At the EAM (force field) level, L12 Ni$_3$Fe (under uniaxial strain of -2% in the [110] direction) shows a minimum optical phonon frequency ω$_{min}$ at the Γ point (imaginary modes negative) of 204.0 cm⁻¹.
According to rVV10, monoclinic ZrVS$_4$ (Cm) (lattice parameters set to ZrMoS$_4$ values) has a minimum optical phonon frequency ω$_{min}$ at the Γ point (imaginary modes negative) of 85.76 cm⁻¹.
At the r2SCAN level, trigonal SrPb$_2$Te$_3$ (P$\bar{3}$m1) shows a minimum optical phonon frequency ω$_{min}$ at the Γ point (imaginary modes negative) of 37.73 cm⁻¹, a one-third of the trace of the high-frequency dielectric tensor of 11.49 and a long-wavelength refractive index n$_∞$ averaged over polarisation directions of 3.390.
At the SevenNet-0 (machine-learned potential) level, GaIn3AlN5 (R3m) shows a minimum optical phonon frequency ω$_{min}$ at the Γ point (imaginary modes negative) of 55.69 cm⁻¹.
At the PBEsol level, tetragonal CdHg$_2$Te$_3$ (I$\bar{4}$m2) shows a minimum optical phonon frequency ω$_{min}$ at the Γ point (imaginary modes negative) of 22.19 cm⁻¹.
At the PBEsol level, Ge2Sn2S3Se (R3m) (+3.38% shear strain between [1-100] and [0001]) shows a minimum optical phonon frequency ω$_{min}$ at the Γ point (imaginary modes negative) of 33.40 cm⁻¹.
At the HSE12s level, tetragonal Mg$_4$Co (I4/m) shows a minimum optical phonon frequency ω$_{min}$ at the Γ point (imaginary modes negative) of 158.0 cm⁻¹.
At the HSE06+D3(BJ) level, monoclinic CoAsO$_4$ (C2/m) ((100) in-plane biaxial strain of +2.4%) shows a minimum optical phonon frequency ω$_{min}$ at the Γ point (imaginary modes negative) of 240.2 cm⁻¹.
At the SevenNet-0 (machine-learned potential) level, tetragonal Ag$_2$AlBO$_4$ (I$\bar{4}$) shows a minimum optical phonon frequency ω$_{min}$ at the Γ point (imaginary modes negative) of 64.99 cm⁻¹.
At the WC level, tetragonal Sr$_2$CaInO (P4/mmm) shows a minimum optical phonon frequency ω$_{min}$ at the Γ point (imaginary modes negative) of 78.39 cm⁻¹.
According to r2SCAN+D3(BJ), rhombohedral HfZrSnS$_6$ (R3) has a minimum optical phonon frequency ω$_{min}$ at the Γ point (imaginary modes negative) of 47.62 cm⁻¹.
At the PBEsol level, CaBeSi (F-43m) shows a minimum optical phonon frequency ω$_{min}$ at the Γ point (imaginary modes negative) of 309.7 cm⁻¹ and a birefringence Δn (n$_e$ − n$_o$) of 0.000.
At the r2SCAN level, rhombohedral Ag$_3$Au$_3$O$_4$ (R$\bar{3}$m) shows a minimum optical phonon frequency ω$_{min}$ at the Γ point (imaginary modes negative) of 55.14 cm⁻¹.
According to MEAM (force field), orthorhombic MnNi (Cmmm) has a minimum optical phonon frequency ω$_{min}$ at the Γ point (imaginary modes negative) of 153.9 cm⁻¹.
At the rVV10 level, 1T-TiS$_2$ (P$\bar{3}$m1) (+2% [11$\bar{2}$0] uniaxial strain, lateral dimensions fixed) shows a minimum optical phonon frequency ω$_{min}$ at the Γ point (imaginary modes negative) of 83.78 cm⁻¹.
According to MACE-MPA-0 (machine-learned potential), cubic GeP$_2$ (Pa$\bar{3}$) (under 16 GPa pressure) has a minimum optical phonon frequency ω$_{min}$ at the Γ point (imaginary modes negative) of 103.5 cm⁻¹.